Rb2ScInO4 in P-3m1 by r2SCAN meta-GGA => volume of the unit cell (8 atoms) 120.4 Å³
PdSbAs in Pmn2$_1$, orthorhombic by r²SCAN+rVV10 => volume of the conventional unit cell (6 atoms) 126.4 Å³, volume per atom 21.06 Å³
La$_2$PdAuGe$_2$ in P$\bar{6}$m2, hexagonal by r2SCAN meta-GGA => conventional cell volume (Z = 1) 142.0 Å³
Cr$_4$N in P$\bar{4}$3m, cubic by PET-OMat-S (machine-learned potential) => unit cell volume (Z = 1) 57.14 Å³
In$_{24}$MoSi$_{23}$O$_{72}$ in C2, monoclinic by r2SCAN meta-GGA => unit cell volume 3233 Å³, number of atoms in the cell 240, volume per atom 13.47 Å³
antifluorite Na$_2$Te by GGA-PBE => cell volume 394.3 Å³, number of atoms in the cell 12
Fe3Ge in Pm-3m by GGA-PBEsol => unit cell volume 46.05 Å³, number of atoms in the cell 4
MgZnLa$_2$Sn$_2$ in Immm, orthorhombic by DFT-LDA => cell volume (12 atoms) 310.5 Å³
YMgFe$_3$Co in R3m, rhombohedral by r2SCAN meta-GGA => unit cell volume (hexagonal axes) 274.1 Å³, number of atoms in the cell 18, volume per atom 15.23 Å³
KAg$_{15}$Al$_{16}$Te$_8$Se$_{24}$ in P1, triclinic by HSEsol => volume of the unit cell (Z = 1) 1639 Å³
Sr2CoReO6 in I4/m by SevenNet-0 (machine-learned potential) (remark: not the ground state) => volume of the unit cell (20 atoms) 254.4 Å³
TaPd$_2$ in Immm, orthorhombic by GGA-PBEsol => cell volume 91.63 Å³, number of formula units Z 2